Computed values

- HP2-SiS<sub>2</sub> (space group P2<sub>1</sub>/c), calculated at 300 K: DFT-r2SCAN frequency ω at which the normalized cumulative κ<sub>L</sub> reaches 50% 45 1/cm, frequency ω at which the normalized cumulative κ<sub>L</sub> reaches 90% 167 1/cm
- O1-NiO2 (space group P-3m1), (0001) surface, no spin: r²SCAN+U+rVV10 surface energy γ 0.20 J m-2
- CaPt<sub>4</sub>Si<sub>2</sub> (space group P4<sub>2</sub>/mnm): DFT-r2SCAN interband ε<sub>2</sub> at 3 eV 11, interband ε<sub>2</sub> at 5 eV 6.3
- zincblende BAs, B 1s core level: DFT-HSE06 core-electron binding energy (CEBE) measured from the VB top 188.08 eV
- anti-ThCr2Si2-type Ce2BiO2 (space group I4/mmm): DFT-r2SCAN B 52.1 GPa
- La<sub>3</sub>AlO (space group Pm-3m), applied [110]–[001] shear of +1.12%: DFT-PBEsol DOS near E<sub>F</sub> (about ±0.2 eV) 0.604 states/eV per atom, intraband plasma frequency ω<sub>p</sub> (isotropic average) 4.154 eV, bulk resistivity × MFP, directional mean 16.12 10⁻¹⁶ Ω m², strain energy 0.370 meV per atom, stress in shear 0.418 GPa
- SrMgAg<sub>4</sub> (space group F-43m): DFT-r2SCAN Bader partial charge averaged over Sr sites 1.33 e, Bader partial charge averaged over Mg sites 1.18 e, Bader partial charge averaged over Ag sites -0.63 e
- SrB2S4 (space group P21/c), self-trapped hole: DFT-r2SCAN trapping energy 0.11 eV, E<sub>t</sub> − E<sub>v</sub> 0.48 eV, structural distortion energy ΔE<sub>dist</sub> 0.37 eV
- CeCoIn5 (space group P4/mmm): DFT-PBE isotropic shear modulus 39.3 GPa, orientation-averaged Young's modulus 98.4 GPa, isotropic transverse contraction ratio 0.251, C11 120 GPa, C12 35.7 GPa, C13 40.3 GPa
- IrInSn (space group F-43m): DFT-r2SCAN Fermi-level DOS projected onto Ir 5d orbitals (per eV per Ir atom) 0.54, Fermi-level DOS projected onto In 5s orbitals (per eV per In atom) 0.064, Fermi-level DOS projected onto In 5p orbitals (per eV per In atom) 0.32, Fermi-level DOS projected onto Sn 5s orbitals (per eV per Sn atom) 0.073, Fermi-level DOS projected onto Sn 5p orbitals (per eV per Sn atom) 0.39
- Sc<sub>2</sub>PtCu (space group P4/mmm): DFT-r2SCAN Fermi-level density of states g(E<sub>F</sub>) in the presence of SOC 0.60 per eV per atom, cohesive energy E<sub>c</sub> including the spin-orbit interaction 5.08 eV atom⁻¹
- Pb<sub>4</sub>CdTe<sub>5</sub> (space group R-3m): DFT (LDA) calculated band gap 0.26 eV
- ScZn2Sb (space group I4/mmm): DFT (LDA) cell volume per atom 17.9 Å³/atom
- scheelite-type YAsO<sub>4</sub> (space group I4<sub>1</sub>/a): DFT-r2SCAN energy offset between the first and second valence bands 0.00 eV
- D03 Fe<sub>3</sub>Al: DFT-r2SCAN d ln μ/d ln V of the magnetic moment μ 0.75, B 150 GPa; vs experiment: bulk modulus 136 GPa (298 K, isothermal)
- CrRhIr<sub>2</sub> (space group Amm2): DFT-r2SCAN Fermi-level DOS projected onto Cr 3d orbitals (per eV per Cr atom) 0.98, Fermi-level DOS projected onto Rh 4d orbitals (per eV per Rh atom) 0.83, Fermi-level DOS projected onto Ir 5d orbitals (per eV per Ir atom) 0.68